First-principles data

| formula | symmetry | functional | result |
|---|---|---|---|
| BiIn4SnS8 | R3m, No. 160 | r2SCAN+rVV10 | ε_2^inter(3 eV) 4.7; ε_2^inter(5 eV) 10 |
| HfSnAs2 | P-6m2 | DFT-r2SCAN | ε_2^inter(3 eV) 24; ε_2^inter(5 eV) 7.5 |
| GdZn | Pm-3m | DFT-r2SCAN | ε_2^inter(0.5 eV) 22; ε_2^inter(0.75 eV) 28; ε_2^inter(1 eV) 28; ε_2^inter(1.25 eV) 24; ε_2^inter(1.5 eV) 22; ε_2^inter(2 eV) 20 |
| rocksalt NpBi | - | r2SCAN+rVV10 | ε_2^inter(0.5 eV) 18; ε_2^inter(0.75 eV) 13; ε_2^inter(1 eV) 13; ε_2^inter(1.25 eV) 12; ε_2^inter(1.5 eV) 11; ε_2^inter(2 eV) 11 |
| HfAg4 | I4/m, No. 87 | DFT-r2SCAN | ε_2^inter(3 eV) 12; ε_2^inter(5 eV) 8.0 |
| LaRu2Si2 | I4/mmm, No. 139 | DFT-r2SCAN | ε_2^inter(3 eV) 12; ε_2^inter(5 eV) 10 |
| Pd3Pt4In | C2/m, No. 12 | DFT-r2SCAN | ε_2^inter(3 eV) 10; ε_2^inter(5 eV) 4.9 |
| CaYCuZn | F-43m, No. 216 | DFT-r2SCAN | ε_2^inter(3 eV) 9.1; ε_2^inter(5 eV) 7.3 |
| Ba2Au4ZnSn3 | P-4m2, No. 115 | DFT-r2SCAN | ε_2^inter(3 eV) 9.1; ε_2^inter(5 eV) 6.1 |
| CaY5Te6 | C2/m | r2SCAN+rVV10 | ε_2^inter(0.5 eV) 36; ε_2^inter(0.75 eV) 7.8; ε_2^inter(1 eV) 3.4; ε_2^inter(1.25 eV) 2.2; ε_2^inter(1.5 eV) 1.9; ε_2^inter(2 eV) 2.2 |
| Sr2SnGe2 | Cmmm, No. 65 | DFT-r2SCAN | ε_2^inter(0.5 eV) 24; ε_2^inter(0.75 eV) 26; ε_2^inter(1 eV) 24; ε_2^inter(1.25 eV) 20; ε_2^inter(1.5 eV) 14; ε_2^inter(2 eV) 12 |
| Ti2CoAg | P4/mmm | DFT-r2SCAN | ε_2^inter(3 eV) 17; ε_2^inter(5 eV) 8.8 |